Simulation summary

Compound; Space group; System; Theory; Surface EA [eV]
Mg4TeSe2S; P-4m2; (100) slab, Mg2TeS-terminated, with Mg2Se2 beneath, from the bulk band edges; r2SCAN+rVV10; 3.36